At the GGA-PBEsol level, HfW in Pm-3m shows a volume of the unit cell (Z = 1) of 35.94 Å³ and a volume per atom of 17.97 Å³.
At the r²SCAN+D3(BJ) level, Zr4TeSe7 in P3m1 shows a unit cell volume of 316.5 Å³, a number of atoms in the cell of 12 and a volume per atom of 26.38 Å³.
According to r²SCAN, Ni$_{15}$Sn$_{4}$V in P4/mmm has a volume of the unit cell of 244.0 Å³ and a number of atoms in the cell of 20.
At the SCAN+rVV10 level, AlAsPTl in R3m shows a cell volume (hexagonal axes) of 295.1 Å³ and a number of atoms in the cell of 12.
At the GFN1-xTB (tight binding) level, ordered WS$_{1.25}$Se$_{0.75}$ in Pm shows a unit cell volume (12 atoms) of 211.9 Å³ and a volume per atom of 17.65 Å³.
According to EAM (force field), FePd in P63/mmc has a volume of the unit cell (4 atoms) of 53.23 Å³ and a volume per atom of 13.31 Å³.
According to GGA-PBEsol, RuCu2 in P-3m1 has a volume of the unit cell of 36.79 Å³, a number of formula units Z of 1 and a volume per atom of 12.26 Å³.
According to PET-OMAD-S (machine-learned potential), As$_{2}$CK$_{2}$ in C2/m has a volume of the conventional unit cell (10 atoms) of 307.0 Å³.
According to GGA-PBEsol, Ru2CuAl3 in P4/mmm has a unit cell volume (Z = 1) of 78.64 Å³.
According to r²SCAN+rVV10, trigonal In$_{2}$S$_{3}$ has a unit-cell volume (Z = 1) of 113.3 Å³.
According to GGA-PBE, Na$_{2}$PdS$_{2}$ in Cmc2$_{1}$ has a volume of the unit cell of 411.0 Å³, a number of atoms in the cell of 20 and a volume per atom of 20.55 Å³.
According to HSE, TaO2F in P4/mmm has a cell volume (Z = 1) of 60.28 Å³.